First-principles data

Within r²SCAN+rVV10, Ir(110) (Fm-3m) grown on Ag2SO4(111) (Fddd) is found to have a closest atomic contact across the interface of 2.21 Å and an interface dipole of 0.237 eV.